| Compound | Space group | Case | Method | Remark | top zone-centre optical mode [cm-1] |
|---|---|---|---|---|---|
| InGaAl4P2As4 | Cm | (100) biaxial strain, ε∥ = +3%, ε⊥ = 0 | DFT (PBEsol) | without LO-TO splitting | 391 |